Cu2Sn (Pnma, #62) by GGA-PBEsol -> unit cell volume 185.6 Å³, number of formula units Z 4
silicon phosphide (SiP) (I4mm, #107) by HISS -> unit cell volume 62.48 Å³, number of atoms in the cell 4